Calculated properties

Task: estimate the r2SCAN+SOC result for positive charge carriers (holes) in BaSrAs2 in P-62m (remark: The undoped crystal's own electrons and holes change the coefficient by 10 μV/K or more up to 10¹⁸ per cm³ at 600 K and up to 10¹⁹ at 900 K, and the second set's often at heavier doping and lower temperature too. Those values, of which some even have their sign reversed, hang on the gap, and on giving electrons and holes the same relaxation time. r2SCAN usually makes a gap too narrow. HSE06 gives these bands a gap of 0.82 eV).
Answer: (PF/τ)_max (300 K) 3.8 ×10¹⁰ W/(m K² s), (PF/τ)_max (600 K) 11 ×10¹⁰ W/(m K² s) and (PF/τ)_max (900 K) 15 ×10¹⁰ W/(m K² s)

Task: estimate the r2SCAN+SOC result for electrons in Mg4SnGe in R-3m (remark: The undoped crystal's own electrons and holes change the coefficient by 10 μV/K or more up to 10¹⁹ per cm³ at 300 K, up to 10¹⁹ at 600 K and up to 10²⁰ at 900 K, and the second set's often at heavier doping and lower temperature too. Those values hang on the gap, and on giving electrons and holes the same relaxation time. r2SCAN usually makes a gap too narrow. HSE06 gives these bands a gap of 0.13 eV).
Answer: largest ratio of power factor to scattering time at room temperature with a thermopower of at least 100 μV/K in magnitude 9.3 ×10¹⁰ W/(m K² s) and largest ratio of power factor to scattering time at 600 K with a thermopower of at least 100 μV/K in magnitude 57 ×10¹⁰ W/(m K² s)

Task: estimate the HSE06+SOC result for free carriers (electrons) in In2GeTe in I-42d.
Answer: largest ratio of power factor to scattering time at 900 K with a thermopower of at least 100 μV/K in magnitude 3.6 ×10¹⁰ W/(m K² s)

Q: What does r2SCAN+SOC give for positive charge carriers (holes) in Sr6CaHf(BO3)6 in R-3 (remark: The holes are so heavy that they may hop rather than move in bands, which the calculation assumes)?
A: The (PF/τ)_max (300 K) is 7.8 ×10¹⁰ W/(m K² s), the (PF/τ)_max (600 K) is 8.0 ×10¹⁰ W/(m K² s) and the (PF/τ)_max (900 K) is 7.9 ×10¹⁰ W/(m K² s).

Q: What does r2SCAN+SOC give for electrons in Li4Sr3Ge2N6 in C2/m?
A: The largest ratio of power factor to scattering time at room temperature with a thermopower of at least 100 μV/K in magnitude is 9.1 ×10¹⁰ W/(m K² s).

Task: estimate the r2SCAN+SOC result for positive charge carriers (holes) in Sb2Se2S in R-3m (remark: The undoped crystal's own electrons and holes change the coefficient by 10 μV/K or more up to 10¹⁸ per cm³ at 300 K, up to 10¹⁹ at 600 K and up to 10²⁰ at 900 K, and the second set's often at heavier doping and lower temperature too. Those values hang on the gap, and on giving electrons and holes the same relaxation time. r2SCAN usually makes a gap too narrow. HSE06 gives these bands a gap of 0.18 eV).
Answer: (PF/τ)_max (300 K) 22 ×10¹⁰ W/(m K² s) and (PF/τ)_max (600 K) 51 ×10¹⁰ W/(m K² s)

Task: estimate the HSE06+SOC result for positive charge carriers (holes) in BaCaMgAs2 in Cmc21.
Answer: (PF/τ)_max (300 K) 3.5 ×10¹⁰ W/(m K² s), (PF/τ)_max (600 K) 10 ×10¹⁰ W/(m K² s) and (PF/τ)_max (900 K) 19 ×10¹⁰ W/(m K² s)

Task: estimate the r2SCAN+SOC result for positive charge carriers (holes) in germanium dioxide (GeO2) in C2 (remark: The holes are so heavy that they may hop rather than move in bands, which the calculation assumes).
Answer: (PF/τ)_max (300 K) 10 ×10¹⁰ W/(m K² s), (PF/τ)_max (600 K) 12 ×10¹⁰ W/(m K² s) and (PF/τ)_max (900 K) 11 ×10¹⁰ W/(m K² s)

Task: estimate the r2SCAN+SOC result for positive charge carriers (holes) in niobium dioxyfluoride (NbO2F) in Ima2.
Answer: (PF/τ)_max (300 K) 26 ×10¹⁰ W/(m K² s), (PF/τ)_max (600 K) 47 ×10¹⁰ W/(m K² s) and (PF/τ)_max (900 K) 58 ×10¹⁰ W/(m K² s)

Q: What does HSE06+SOC give for holes in La11Y5O24 in C2?
A: The (PF/τ)_max (300 K) is 3.6 ×10¹⁰ W/(m K² s), the (PF/τ)_max (600 K) is 5.7 ×10¹⁰ W/(m K² s) and the (PF/τ)_max (900 K) is 6.9 ×10¹⁰ W/(m K² s).

Q: What does HSE06+SOC give for holes in MgHgSe2 in Pmn21?
A: The (PF/τ)_max (300 K) is 8.7 ×10¹⁰ W/(m K² s), the (PF/τ)_max (600 K) is 16 ×10¹⁰ W/(m K² s) and the (PF/τ)_max (900 K) is 24 ×10¹⁰ W/(m K² s).

Task: estimate the HSE06+SOC result for free carriers (electrons) in scandium thiophosphate (ScPS4) in P-1.
Answer: (PF/τ)_max (300 K) 8.6 ×10¹⁰ W/(m K² s), (PF/τ)_max (600 K) 16 ×10¹⁰ W/(m K² s) and (PF/τ)_max (900 K) 22 ×10¹⁰ W/(m K² s)

Q: What does r2SCAN+SOC give for positive charge carriers (holes) in Ba3CaPdO6 in R-3c?
A: The (PF/τ)_max (300 K) is 5.6 ×10¹⁰ W/(m K² s), the (PF/τ)_max (600 K) is 8.9 ×10¹⁰ W/(m K² s) and the (PF/τ)_max (900 K) is 11 ×10¹⁰ W/(m K² s).

Task: estimate the r2SCAN+SOC result for positive charge carriers (holes) in Ba4CaF10 in I4/m (remark: The holes are so heavy that they may hop rather than move in bands, which the calculation assumes).
Answer: (PF/τ)_max (300 K) 7.4 ×10¹⁰ W/(m K² s), (PF/τ)_max (600 K) 6.2 ×10¹⁰ W/(m K² s) and (PF/τ)_max (900 K) 5.6 ×10¹⁰ W/(m K² s)

Task: estimate the HSE06+SOC result for electrons in La2AgCuO2S2 in P-4m2.
Answer: (PF/τ)_max (300 K) 2.4 ×10¹⁰ W/(m K² s), (PF/τ)_max (600 K) 6.3 ×10¹⁰ W/(m K² s) and (PF/τ)_max (900 K) 10 ×10¹⁰ W/(m K² s)

Task: estimate the r2SCAN+SOC result for holes in tetragonal BaO2 in I4/mmm.
Answer: (PF/τ)_max (300 K) 25 ×10¹⁰ W/(m K² s), (PF/τ)_max (600 K) 65 ×10¹⁰ W/(m K² s) and (PF/τ)_max (900 K) 92 ×10¹⁰ W/(m K² s)

Q: What does r2SCAN+SOC give for free carriers (electrons) in PbTi2O6 in C2/m?
A: The largest ratio of power factor to scattering time at room temperature with a thermopower of at least 100 μV/K in magnitude is 4.2 ×10¹⁰ W/(m K² s).

Q: What does r2SCAN+SOC give for free carriers (electrons) in Ca3SnF2 in Cmcm (remark: The undoped crystal's own electrons and holes change the coefficient by 10 μV/K or more up to 10¹⁸ per cm³ at 900 K, and the second set's often at heavier doping and lower temperature too. Those values hang on the gap, and on giving electrons and holes the same relaxation time. r2SCAN usually makes a gap too narrow. HSE06 gives these bands a gap of 1.39 eV)?
A: The largest ratio of power factor to scattering time at room temperature with a thermopower of at least 100 μV/K in magnitude is 15 ×10¹⁰ W/(m K² s).

Task: estimate the HSE06+SOC result for positive charge carriers (holes) in LaTeF in P63/mmc.
Answer: largest ratio of power factor to scattering time at room temperature with a thermopower of at least 100 μV/K in magnitude 2.6 ×10¹⁰ W/(m K² s) and largest ratio of power factor to scattering time at 600 K with a thermopower of at least 100 μV/K in magnitude 12 ×10¹⁰ W/(m K² s)

Task: estimate the r2SCAN+SOC result for electrons in LiSrAs in Pnma.
Answer: largest ratio of power factor to scattering time at room temperature with a thermopower of at least 100 μV/K in magnitude 9.9 ×10¹⁰ W/(m K² s)

Q: What does HSE06+SOC give for electrons in Y3TaO7 in Cmcm?
A: The (PF/τ)_max (300 K) is 10 ×10¹⁰ W/(m K² s), the (PF/τ)_max (600 K) is 18 ×10¹⁰ W/(m K² s) and the (PF/τ)_max (900 K) is 21 ×10¹⁰ W/(m K² s).

Q: What does HSE06+SOC give for holes in Cs2SiS3 in C2/m (remark: The holes are so heavy that they may hop rather than move in bands, which the calculation assumes)?
A: The (PF/τ)_max (300 K) is 6.8 ×10¹⁰ W/(m K² s), the (PF/τ)_max (600 K) is 7.6 ×10¹⁰ W/(m K² s) and the (PF/τ)_max (900 K) is 8.1 ×10¹⁰ W/(m K² s).

Q: What does r2SCAN+SOC give for positive charge carriers (holes) in Sr4ZrTi3O12 in Pmmm?
A: The (PF/τ)_max (300 K) is 24 ×10¹⁰ W/(m K² s), the (PF/τ)_max (600 K) is 44 ×10¹⁰ W/(m K² s) and the (PF/τ)_max (900 K) is 59 ×10¹⁰ W/(m K² s).

Q: What does r2SCAN+SOC give for positive charge carriers (holes) in stronadelphite (strontium fluorapatite) (remark: The holes are so heavy that they may hop rather than move in bands, which the calculation assumes)?
A: The (PF/τ)_max (300 K) is 4.6 ×10¹⁰ W/(m K² s), the (PF/τ)_max (600 K) is 5.2 ×10¹⁰ W/(m K² s) and the (PF/τ)_max (900 K) is 4.8 ×10¹⁰ W/(m K² s).

Task: estimate the r2SCAN+SOC result for free carriers (electrons) in 6H-zinc sulfide.
Answer: (PF/τ)_max (300 K) 1.7 ×10¹⁰ W/(m K² s) and (PF/τ)_max (900 K) 9.3 ×10¹⁰ W/(m K² s)

Q: What does r2SCAN+SOC give for holes in Hg5Se4S in R3m (remark: The undoped crystal's own electrons and holes change the coefficient by 10 μV/K or more up to 10¹⁹ per cm³ at 300 K, up to 10²⁰ at 600 K and up to 10²⁰ at 900 K, and the second set's often at heavier doping and lower temperature too. Those values, of which some even have their sign reversed, hang on the overlap, and on giving electrons and holes the same relaxation time. r2SCAN can close a real gap)?
A: The (PF/τ)_max (300 K) is 6.3 ×10¹⁰ W/(m K² s) and the (PF/τ)_max (600 K) is 19 ×10¹⁰ W/(m K² s).

Task: estimate the HSE06+SOC result for free carriers (electrons) in Ag3O in P-31m.
Answer: (PF/τ)_max (300 K) 11 ×10¹⁰ W/(m K² s), (PF/τ)_max (600 K) 26 ×10¹⁰ W/(m K² s) and (PF/τ)_max (900 K) 37 ×10¹⁰ W/(m K² s)

Q: What does HSE06+SOC give for positive charge carriers (holes) in Ba2SiSe3S in P21/m?
A: The (PF/τ)_max (300 K) is 16 ×10¹⁰ W/(m K² s), the (PF/τ)_max (600 K) is 31 ×10¹⁰ W/(m K² s) and the (PF/τ)_max (900 K) is 40 ×10¹⁰ W/(m K² s).

Task: estimate the HSE06+SOC result for positive charge carriers (holes) in AgCuAl2O4 in P-6m2.
Answer: (PF/τ)_max (300 K) 28 ×10¹⁰ W/(m K² s), (PF/τ)_max (600 K) 54 ×10¹⁰ W/(m K² s) and (PF/τ)_max (900 K) 68 ×10¹⁰ W/(m K² s)

Task: estimate the r2SCAN+SOC result for holes in La5B4N9 in Pbcm.
Answer: (PF/τ)_max (300 K) 4.6 ×10¹⁰ W/(m K² s), (PF/τ)_max (600 K) 8.0 ×10¹⁰ W/(m K² s) and (PF/τ)_max (900 K) 8.7 ×10¹⁰ W/(m K² s)

Q: What does r2SCAN+SOC give for free carriers (electrons) in Ag2HgSnSe2S2 in C2 (remark: The undoped crystal's own electrons and holes change the coefficient by 10 μV/K or more up to 10¹⁸ per cm³ at 600 K and up to 10¹⁹ at 900 K, and the second set's often at heavier doping and lower temperature too. Those values hang on the gap, and on giving electrons and holes the same relaxation time. r2SCAN usually makes a gap too narrow. HSE06 gives these bands a gap of 0.74 eV)?
A: The largest ratio of power factor to scattering time at 900 K with a thermopower of at least 100 μV/K in magnitude is 5.4 ×10¹⁰ W/(m K² s).

Task: estimate the HSE06+SOC result for free carriers (electrons) in cesium dihydrogen arsenate (CsH2AsO4) in Fdd2.
Answer: (PF/τ)_max (300 K) 2.9 ×10¹⁰ W/(m K² s), (PF/τ)_max (600 K) 8.0 ×10¹⁰ W/(m K² s) and (PF/τ)_max (900 K) 14 ×10¹⁰ W/(m K² s)